MnMg2I6 (space group P-31m) by r2SCAN+U+rVV10 shifted to the HSE06 gap => photon energy hν at the 1 per micron onset of direct absorption 4.25 eV, calculated absorption edge offset above Eg 0.31 eV, photon energy hν at the 10 per micron onset of direct absorption 4.68 eV, α_direct at λ = 589 nm 0.00 per μm, limiting efficiency of a 0.5-micrometre-thick solar cell based on the direct absorption spectrum 0.0 %